Calculated properties

Compound	Symmetry	Theory	Remark	Result	lab value
In1 Mo1 O4 Zn1	Imma	r2SCAN+U	-	electrons per atom (filled shells, Mo 4d) 4.1; band centre from the valence band top (filled shells, Mo 4d) -2.49 eV; electrons per atom (filled shells, O 2p) 5.1; band centre from the valence band top (filled shells, O 2p) -3.55 eV	-
As2 Ca1 Cs2 Sr1	P4̄m2	r2SCAN+rVV10	-	mean Bader charge (Cs) 0.68 e; mean Bader charge (Sr) 1.33 e; mean Bader charge (Ca) 1.38 e; mean Bader charge (As) -2.04 e	-
Y6Al2SiS14	P3	r2SCAN	-	energy of formation -1.95 eV per atom	-
Cd2 Mg1 O3	Cmc2₁	r2SCAN	-	electron Frohlich coupling 0.870; electron polaron binding 53 meV; electron polaron mass 0.27 m_e; hole Frohlich coupling 2.70; hole polaron binding 169 meV; hole polaron mass 4.9 m_e	-
Co4 Ga2 Mg1 V1	P4/mmm	r2SCAN	-	density of states within about 0.2 eV of the Fermi level 0.593 states/eV per atom; spin polarisation near the Fermi level 54.42 %; largest spin moment on one atom 0.565 μB	-
zinc-blende ZnSe	-	DD-r2SCANH with spin-orbit coupling	-	computed band gap 2.68 eV	band gap 2.67 eV (zincblende)
Cs2 F4 O2 Os1	I4/mmm	r2SCAN shifted to the HSE06 gap	-	refractive index at long wavelengths 1.68; electronic permittivity 2.81; refractive index at 589 nm 1.71; birefringence at long wavelengths 0.367; birefringence at 589 nm 0.416; Abbe number 29	-
a-Si₀.₃₇Al₀.₃₃La₀.₃O₁.₆₉	-	r2SCAN+rVV10	a learned potential made the glass	harmonic heat capacity (500 K) 0.637 J/(g K); harmonic heat capacity (600 K) 0.668 J/(g K)	-